DFT results

| formula | symmetry | theory | result |
|---|---|---|---|
| TiNb3S8 | C2/m | rVV10 | unit-cell volume (Z = 2) 476.4 Å³ |
| InGaB2N3Sb | Cm | DFT-PBEsol | unit cell volume (Z = 2) 254.0 Å³ |
| HfSi<sub>3</sub>C<sub>2</sub>Ge<sub>2</sub> | P3m1 | GFN1-xTB (tight binding) | unit-cell volume 140.9 Å³; number of formula units Z 1 |
| SrU(BO3)2 | R-3 | r²SCAN+U | volume of the conventional unit cell (hexagonal axes) 404.1 Å³; number of atoms in the cell 30; volume per atom 13.47 Å³ |
| Al4TeSeS2 | Fmm2 | DFT-PBE | unit cell volume 796.7 Å³; number of formula units Z 4 |
| Al3In3P2As3Sb | Pmm2 | DFT (r2SCAN) | unit-cell volume 306.9 Å³; number of formula units Z 1; volume per atom 25.58 Å³ |
| PtPdIn4 | P4/mmm | DFT-PBEsol | conventional cell volume 128.3 Å³; number of formula units Z 1 |
| Ni3Sn2In | Cmcm | DFT-PBEsol | unit-cell volume (24 atoms) 404.0 Å³ |
| Mn<sub>2</sub>Co<sub>3</sub>Ni<sub>3</sub> | P-4m2 | MACE-MPA-0 (machine-learned potential) | cell volume V (8 atoms) 91.23 Å³ |
| InBr<sub>3</sub> (indium(III) bromide) | P-3 | DFT (r2SCAN) | conventional cell volume 1764 Å³; number of atoms in the cell 56 |
| GdNiSi | I41md | SevenNet-0 (machine-learned potential) | volume of the unit cell 221.6 Å³; number of formula units Z 4 |
| CSe<sub>2</sub> (carbon diselenide) | P4<sub>2</sub>/mnm | r²SCAN+D3(BJ) | unit cell volume 184.4 Å³; number of formula units Z 2; volume per atom 30.74 Å³ |
| BeCu<sub>2</sub>F<sub>4</sub> | I-42m | DFT (r2SCAN) | volume of the unit cell (Z = 2) 155.5 Å³ |
| HoAuSn | P6<sub>3</sub>mc | DFT (r2SCAN) | cell volume V 139.1 Å³; number of formula units Z 2; volume per atom 23.19 Å³ |
| GeCl<sub>2</sub> (germanium(II) chloride) | P2<sub>1</sub>/c | rev-vdW-DF2 | volume of the conventional unit cell 331.9 Å³; number of atoms in the cell 12; volume per atom 27.66 Å³ |
| WP (tungsten phosphide) | P6<sub>3</sub>mc | PET-OMat-S (machine-learned potential) | unit-cell volume 64.67 Å³; number of atoms in the cell 4 |
| Be<sub>2</sub>SnZn<sub>2</sub>S<sub>5</sub> | Imm2 | PET-OMat-S+D3(BJ) (machine-learned potential) | volume of the unit cell 370.7 Å³; number of atoms in the cell 20 |
| TlCu<sub>3</sub>HfSe<sub>4</sub> | P-43m | DFT-PBEsol | unit-cell volume 228.8 Å³; number of atoms in the cell 9 |
| TaPd<sub>7</sub> | Fm-3m | MS-B86bl | unit-cell volume (32 atoms) 477.2 Å³; volume per atom 14.91 Å³ |
| HfZrNbN<sub>3</sub> | P3m1 | DFT (r2SCAN) | cell volume 68.75 Å³; number of atoms in the cell 6; volume per atom 11.46 Å³ |
| PtAuPb<sub>2</sub> | P-3m1 | PET-OMAD-S (machine-learned potential) | cell volume (Z = 1) 93.75 Å³ |
| SrY<sub>3</sub>HfN<sub>5</sub> | C2/m | DFT (r2SCAN) | unit-cell volume 581.2 Å³; number of formula units Z 4 |
| LaCuP | P6<sub>3</sub>/mmc | WC | cell volume 116.5 Å³; number of atoms in the cell 6 |
| Na<sub>2</sub>MnI<sub>5</sub> | Cm | r²SCAN+U+rVV10 | unit cell volume (Z = 2) 598.9 Å³ |
| SnGe<sub>3</sub>Se<sub>4</sub> | Pm | rev-vdW-DF2 | unit cell volume (8 atoms) 196.3 Å³ |
| GeSi3 | C2/m | DFT-PBE | cell volume V 339.2 Å³; number of formula units Z 4; volume per atom 21.20 Å³ |
| cubic germanium monotelluride | - | r²SCANh | volume of the conventional unit cell 212.2 Å³; number of formula units Z 4 |
| In<sub>2</sub>GeSe | I-42d | r²SCAN+rVV10 | volume of the unit cell 466.9 Å³; number of formula units Z 4; volume per atom 29.18 Å³ |
| ZrMo<sub>2</sub> Laves phase | - | DFT-PBE | unit cell volume (24 atoms) 439.9 Å³ |
| MgPt<sub>3</sub>Ga<sub>2</sub> | P6<sub>3</sub>/mmc | DFT (r2SCAN) | unit cell volume (12 atoms) 188.3 Å³ |
| Mg2Al2S3Te2 | P-3m1 | SCAN+rVV10 | volume of the conventional unit cell (9 atoms) 215.4 Å³ |
| NiRuAl3 | Cmcm | PET-OMat-S (machine-learned potential) | unit cell volume (20 atoms) 267.9 Å³ |